According to DFT (r2SCAN), Cd2GeSiP4 (space group I-4) has an E_form of -0.23 eV per atom. According to DFT (r2SCAN), Cl on O's site next to Mg on Al's site in α-Al2O3 (space group R-3c) has an E(2+/0) - E_VBM of -0.08 eV.